{"compound": "tetragonal AgIn₃P₂Se₂", "space_group": "P4̄m2, No. 115", "system": "n-type conduction", "method": "r²SCAN with spin–orbit coupling", "remark": "The undoped crystal's own electrons and holes change the coefficient by 10 μV/K or more up to 10¹⁸ per cm³ at 900 K, and the second set's often at heavier doping and lower temperature too. Those values hang on the gap, and on giving electrons and holes the same relaxation time. r2SCAN usually makes a gap too narrow. HSE06 gives these bands a gap of 0.92 eV", "Seebeck coefficient at 300 K and a carrier concentration of 1e+18 cm⁻³ [μV K⁻¹]": -168, "Seebeck coefficient at 300 K and a carrier concentration of 1e+19 cm⁻³ [μV K⁻¹]": -55}
{"compound": "orthorhombic Ir₂S₃", "space_group": "Pbcn, No. 60", "system": "hole carriers", "method": "r²SCAN with spin–orbit coupling", "remark": "The undoped crystal's own electrons and holes change the coefficient by 10 μV/K or more up to 10¹⁸ per cm³ at 900 K, and the second set's often at heavier doping and lower temperature too. Those values hang on the gap, and on giving electrons and holes the same relaxation time. r2SCAN usually makes a gap too narrow", "Seebeck coefficient at 300 K and a carrier concentration of 1e+18 cm⁻³ [μV K⁻¹]": 484, "Seebeck coefficient at 300 K and a carrier concentration of 1e+19 cm⁻³ [μV K⁻¹]": 290, "Seebeck coefficient at 300 K and a carrier concentration of 1e+20 cm⁻³ [μV K⁻¹]": 125, "Seebeck coefficient at 300 K and a carrier concentration of 1e+21 cm⁻³ [μV K⁻¹]": 73}
{"compound": "LaCuSi", "space_group": "P63/mmc", "system": "holes", "method": "HSE06 with spin–orbit coupling", "Seebeck coefficient at 300 K and a carrier concentration of 1e+18 cm⁻³ [μV K⁻¹]": -13, "Seebeck coefficient at 300 K and a carrier concentration of 1e+19 cm⁻³ [μV K⁻¹]": -13, "Seebeck coefficient at 300 K and a carrier concentration of 1e+20 cm⁻³ [μV K⁻¹]": -14}
{"compound": "tetragonal Cu₄SiP₈", "space_group": "I4₁/a, No. 88", "system": "n-type conduction", "method": "HSE06 with spin–orbit coupling", "Seebeck coefficient at 300 K and a carrier concentration of 1e+18 cm⁻³ [μV K⁻¹]": -533, "Seebeck coefficient at 300 K and a carrier concentration of 1e+19 cm⁻³ [μV K⁻¹]": -344, "Seebeck coefficient at 300 K and a carrier concentration of 1e+20 cm⁻³ [μV K⁻¹]": -190, "Seebeck coefficient at 300 K and a carrier concentration of 1e+21 cm⁻³ [μV K⁻¹]": -61}
{"compound": "ZrP2O7", "space_group": "Pa-3", "system": "electrons", "method": "r²SCAN with spin–orbit coupling", "Seebeck coefficient at 300 K and a carrier concentration of 1e+18 cm⁻³ [μV K⁻¹]": -608, "Seebeck coefficient at 300 K and a carrier concentration of 1e+19 cm⁻³ [μV K⁻¹]": -410, "Seebeck coefficient at 300 K and a carrier concentration of 1e+20 cm⁻³ [μV K⁻¹]": -220, "Seebeck coefficient at 300 K and a carrier concentration of 1e+21 cm⁻³ [μV K⁻¹]": -71}
{"compound": "rhombohedral CdCN₂", "space_group": "R3̄m, No. 166", "system": "hole carriers", "method": "HSE06 with spin–orbit coupling", "Seebeck coefficient at 300 K and a carrier concentration of 1e+18 cm⁻³ [μV K⁻¹]": 708, "Seebeck coefficient at 300 K and a carrier concentration of 1e+19 cm⁻³ [μV K⁻¹]": 510, "Seebeck coefficient at 300 K and a carrier concentration of 1e+20 cm⁻³ [μV K⁻¹]": 314, "Seebeck coefficient at 300 K and a carrier concentration of 1e+21 cm⁻³ [μV K⁻¹]": 127}
{"compound": "Ag2SiTe3", "space_group": "Cmc21", "system": "holes", "method": "HSE06 with spin–orbit coupling", "Seebeck coefficient at 300 K and a carrier concentration of 1e+18 cm⁻³ [μV K⁻¹]": 403, "Seebeck coefficient at 300 K and a carrier concentration of 1e+19 cm⁻³ [μV K⁻¹]": 218, "Seebeck coefficient at 300 K and a carrier concentration of 1e+20 cm⁻³ [μV K⁻¹]": 107, "Seebeck coefficient at 300 K and a carrier concentration of 1e+21 cm⁻³ [μV K⁻¹]": 42}
{"compound": "Cu4TiTe4", "space_group": "I-42m", "system": "holes", "method": "HSE06 with spin–orbit coupling", "Seebeck coefficient at 300 K and a carrier concentration of 1e+18 cm⁻³ [μV K⁻¹]": 488, "Seebeck coefficient at 300 K and a carrier concentration of 1e+19 cm⁻³ [μV K⁻¹]": 294, "Seebeck coefficient at 300 K and a carrier concentration of 1e+20 cm⁻³ [μV K⁻¹]": 132, "Seebeck coefficient at 300 K and a carrier concentration of 1e+21 cm⁻³ [μV K⁻¹]": 76}
{"compound": "NiP2Se6", "space_group": "C2", "system": "holes", "method": "r²SCAN with spin–orbit coupling", "remark": "The undoped crystal's own electrons and holes change the coefficient by 10 μV/K or more up to 10¹⁸ per cm³ at 300 K, up to 10²⁰ at 600 K and up to 10²¹ at 900 K, and the second set's often at heavier doping and lower temperature too. Those values, of which some even have their sign reversed, hang on the gap, and on giving electrons and holes the same relaxation time. r2SCAN usually makes a gap too narrow. HSE06 gives these bands a gap of 0.56 eV", "Seebeck coefficient at 300 K and a carrier concentration of 1e+18 cm⁻³ [μV K⁻¹]": 278, "Seebeck coefficient at 300 K and a carrier concentration of 1e+19 cm⁻³ [μV K⁻¹]": 269, "Seebeck coefficient at 300 K and a carrier concentration of 1e+20 cm⁻³ [μV K⁻¹]": 131, "Seebeck coefficient at 300 K and a carrier concentration of 1e+21 cm⁻³ [μV K⁻¹]": 78}
{"compound": "cubic Bi₁₂SnO₂₀", "space_group": "I23, No. 197", "system": "hole carriers", "method": "HSE06 with spin–orbit coupling", "Seebeck coefficient at 300 K and a carrier concentration of 1e+18 cm⁻³ [μV K⁻¹]": 590, "Seebeck coefficient at 300 K and a carrier concentration of 1e+19 cm⁻³ [μV K⁻¹]": 394, "Seebeck coefficient at 300 K and a carrier concentration of 1e+20 cm⁻³ [μV K⁻¹]": 210, "Seebeck coefficient at 300 K and a carrier concentration of 1e+21 cm⁻³ [μV K⁻¹]": 78}
{"compound": "monoclinic Sr₆Y₂Al₄O₁₅", "space_group": "C2, No. 5", "system": "n-type conduction", "method": "r²SCAN with spin–orbit coupling", "Seebeck coefficient at 300 K and a carrier concentration of 1e+18 cm⁻³ [μV K⁻¹]": -389, "Seebeck coefficient at 300 K and a carrier concentration of 1e+19 cm⁻³ [μV K⁻¹]": -199, "Seebeck coefficient at 300 K and a carrier concentration of 1e+20 cm⁻³ [μV K⁻¹]": -62}
{"compound": "TlCuHfSe3", "space_group": "Cmcm", "system": "electrons", "method": "r²SCAN with spin–orbit coupling", "remark": "The undoped crystal's own electrons and holes change the coefficient by 10 μV/K or more up to 10¹⁸ per cm³ at 600 K and up to 10¹⁹ at 900 K, and the second set's often at heavier doping and lower temperature too. Those values hang on the gap, and on giving electrons and holes the same relaxation time. r2SCAN usually makes a gap too narrow. HSE06 gives these bands a gap of 1.19 eV", "Seebeck coefficient at 300 K and a carrier concentration of 1e+18 cm⁻³ [μV K⁻¹]": -578, "Seebeck coefficient at 300 K and a carrier concentration of 1e+19 cm⁻³ [μV K⁻¹]": -385, "Seebeck coefficient at 300 K and a carrier concentration of 1e+20 cm⁻³ [μV K⁻¹]": -219, "Seebeck coefficient at 300 K and a carrier concentration of 1e+21 cm⁻³ [μV K⁻¹]": -66}
{"compound": "TiGeTe6", "space_group": "C2/m", "system": "electrons", "method": "r²SCAN with spin–orbit coupling", "remark": "The undoped crystal's own electrons and holes change the coefficient by 10 μV/K or more up to 10¹⁹ per cm³ at 600 K and up to 10²⁰ at 900 K, and the second set's often at heavier doping and lower temperature too. Those values hang on the gap, and on giving electrons and holes the same relaxation time. r2SCAN usually makes a gap too narrow. HSE06 gives these bands a gap of 0.48 eV", "Seebeck coefficient at 300 K and a carrier concentration of 1e+18 cm⁻³ [μV K⁻¹]": -464, "Seebeck coefficient at 300 K and a carrier concentration of 1e+19 cm⁻³ [μV K⁻¹]": -276, "Seebeck coefficient at 300 K and a carrier concentration of 1e+20 cm⁻³ [μV K⁻¹]": -134, "Seebeck coefficient at 300 K and a carrier concentration of 1e+21 cm⁻³ [μV K⁻¹]": -25}
{"compound": "tetragonal KHF₂", "system": "n-type conduction", "method": "HSE06 with spin–orbit coupling", "Seebeck coefficient at 300 K and a carrier concentration of 1e+18 cm⁻³ [μV K⁻¹]": -420, "Seebeck coefficient at 300 K and a carrier concentration of 1e+19 cm⁻³ [μV K⁻¹]": -228, "Seebeck coefficient at 300 K and a carrier concentration of 1e+20 cm⁻³ [μV K⁻¹]": -77}
{"compound": "rhombohedral Ca₂Pt₃O₈", "space_group": "R3̄m, No. 166", "system": "hole carriers", "method": "HSE06 with spin–orbit coupling", "Seebeck coefficient at 300 K and a carrier concentration of 1e+18 cm⁻³ [μV K⁻¹]": 646, "Seebeck coefficient at 300 K and a carrier concentration of 1e+19 cm⁻³ [μV K⁻¹]": 448, "Seebeck coefficient at 300 K and a carrier concentration of 1e+20 cm⁻³ [μV K⁻¹]": 254, "Seebeck coefficient at 300 K and a carrier concentration of 1e+21 cm⁻³ [μV K⁻¹]": 91}
{"compound": "monoclinic Ga₄TiO₈", "space_group": "C2/m, No. 12", "system": "hole carriers", "method": "HSE06 with spin–orbit coupling", "remark": "The holes are so heavy that they may hop rather than move in bands, which the calculation assumes", "Seebeck coefficient at 300 K and a carrier concentration of 1e+18 cm⁻³ [μV K⁻¹]": 709, "Seebeck coefficient at 300 K and a carrier concentration of 1e+19 cm⁻³ [μV K⁻¹]": 511, "Seebeck coefficient at 300 K and a carrier concentration of 1e+20 cm⁻³ [μV K⁻¹]": 315, "Seebeck coefficient at 300 K and a carrier concentration of 1e+21 cm⁻³ [μV K⁻¹]": 139}